Compound & Space group & System & Method & Result \\
\hline
monoclinic Sc3Au4Al2 & #12 & - & r2SCAN & states at Fermi level with spin-orbit coupling 0.47 per eV per atom \\
orthorhombic Na5WO4N & #36 & - & r2SCAN & shear modulus 38.0 GPa; Young's modulus 95.1 GPa; Poisson ratio 0.25; density 4.20 g/cm³; hydrostatic bulk modulus 63.9 GPa; universal anisotropy index 0.28 \\
tetragonal BaZrN2 & #129 & - & r2SCAN with spin–orbit coupling & undoped Seebeck coefficient with scattering by density of states (900 K) -749 μV/K \\
CaMgCu4 & F-43m & - & r2SCAN & states at the Fermi level per eV per atom of its element (Ca 3d) 0.85; states at the Fermi level per eV per atom of its element (Cu 3d) 0.14 \\
cubic LiZnP & #216 & - & r2SCAN & isochoric specific heat at 298 K 0.628 J/(g K) \\
orthorhombic BaSi6N8 & #44 & - & r2SCAN & strongest Raman line 945 cm-1; strongest Raman line percent of area 15; strongest Raman line efficiency 23 ×10⁻⁹ per cm per sr; total Raman efficiency 160 ×10⁻⁹ per cm per sr; mean electronic permittivity 4.43 \\
ZnGa2Te2Se2 & C2 & - & r2SCAN+rVV10 & field gradient Vzz (Se) -20.4 ×10²¹ V/m²; field gradient's asymmetry (Se) 0.46 \\
lithium niobite (LiNbO2) & - & v_{Li} center, at the allowed chemical potentials that minimize its formation energy & r2SCAN with HSE06 band edges & formation energy with Fermi level in mid gap -0.57 eV \\
orthorhombic Mn2FeAl(1 1 1) surface & #47 & terminated by Mn2FeAl over Mn2FeAl & r2SCAN & mean surface energy 1.87 J/m²; mean tensile surface stress averaged over directions 0.6 N/m \\
hexagonal PuIr3B2 & #191 & - & MGGAC & density of states within about 0.2 eV of the Fermi level 0.297 states/eV per atom; spin polarisation near the Fermi level 65.91 %; largest spin moment on one atom 5.248 μB \\
GaSe/WSSe vdW heterojunction & - & - & HSE06 with r2SCAN's spin-orbit shift & calculated lower sheet's gap 1.90 eV; calculated upper sheet's gap 2.98 eV \\
triclinic C14H17N5 & #2 & - & r2SCAN+rVV10 & distance to the next valence band 0.02 eV \\
CeRh2P2 & P4/nmm & - & r2SCAN & volume 16 Å³ per atom \\
Ag3TaTe2Se2 & Cmm2 & - & r2SCAN+rVV10 & energy above hull 73 meV/atom; cohesive energy 3.86 eV/atom; density 6.25 g/cm³; formation energy with spin-orbit coupling -0.322 eV/atom \\
hexagonal Ni6Ge2As & #189 & - & r2SCAN & interband ε2 (3 eV) 10; interband ε2 (5 eV) 9.2 \\
orthorhombic LaTiAgN & #63 & fixed LaZrAgN cell & PBEsol+DMFT & largest lasting moment of a d shell in the paramagnet 0.171 μB; largest instantaneous moment of a d shell 1.519 μB; mass enhancement of the quasiparticles 1.113 \\
rhombohedral Cd4Te3Se & #160 & v_{Te} center, Wyckoff 3a (0, 0, 0.94), at the chemical potential limit that most favors the defect & r2SCAN+rVV10 with HSE06 band edges & formation energy with Fermi level in mid gap 1.48 eV \\
TaB & Cmcm & neutral Ta vacancy, Ta-rich & r2SCAN & formation energy 4.6 eV \\
TiNbGaC & #194 & randomly mixed alloy & r2SCAN & mixing energy -22.3 meV/atom; interaction parameter -0.178 eV per shared site; density 6.60 g/cm³; volume above Vegard's law -0.3 % \\
orthorhombic Pd8AgBi2 & #71 & - & r2SCAN & bulk modulus 138 GPa \\
monoclinic PtGa2Cl8 & #12 & - & r2SCAN+rVV10 & energy above hull 19 meV/atom; cohesive energy 3.20 eV/atom; density 3.52 g/cm³; formation energy with spin-orbit coupling -1.137 eV/atom \\
Ba3As2O8 & R-3m & - & r2SCAN+D3(BJ) & static dielectric constant 17 \\
Y6PtP2S3 & C2/m & - & r2SCAN & elastic constant (C44) 77.7 GPa; elastic constant (C55) 40.6 GPa; elastic constant (C66) 41.9 GPa; elastic constant (C15) 12.2 GPa; elastic constant (C25) -7.6 GPa; elastic constant (C35) -6.5 GPa \\
Y3FeCo6Ni2 & R-3m & - & r2SCAN & resistivity times mean free path along worst axis 16.4 ×10⁻¹⁶ Ω m²; spin polarisation of current 40 % \\
triclinic BiZn2VO6 & #2 & (Bi_Zn + Zn_Bi) defect complex, charge: 0 & r2SCAN & energy to exchange two nearby atoms 1.51 eV \\
rhombohedral Y2SbSe & #166 & - & PET-OMat-S (machine-learned potential) & formation energy -1.5 eV per atom \\
rock-salt PbTe & Fm-3m & holes & HSE06 with spin–orbit coupling & Seebeck coefficient at 900 K (doping 1e+18 per cm³) 3 μV/K; Seebeck coefficient at 900 K (doping 1e+19 per cm³) 156 μV/K; Seebeck coefficient at 900 K (doping 1e+20 per cm³) 280 μV/K; Seebeck coefficient at 900 K (doping 1e+21 per cm³) 138 μV/K \\
triclinic Ag3(AsF6)F6 & #2 & - & r2SCAN & electron mass (along c) 0.24 m_e; electron mass (at 8° from the normal to the ac plane) 6.4 m_e; electron mass (at 9° from a) 19 m_e \\
monoclinic YbBeF4 & #14 & - & r2SCAN shifted to the HSE06 gap & refractive index at long wavelengths 1.51; electronic permittivity 2.29; refractive index at 589 nm 1.53; birefringence at long wavelengths 0.007; birefringence at 589 nm 0.008; Abbe number 43 \\
tetragonal BaCuAgSb2(1 0 0) surface & #129 & terminated by BaCuAgSb2 over BaCuAgSb2 & r2SCAN+rVV10 & surface energy 0.8 J/m² \\
B2 TmIr(1 1 0) surface & - & - & r2SCAN & adsorption energy of CO by r2SCAN -2.36 eV \\
YCoO3 & Pnma & - & r2SCAN+U & electron density of states mass 3.0 m_e; effective density of conduction states at 300 K 1.3e+20 per cm³; distance to the next conduction band 0.00 eV; hole mass 6.2 m_e; hole density of states mass 19 m_e; effective density of valence states at 300 K 2.1e+21 per cm³ \\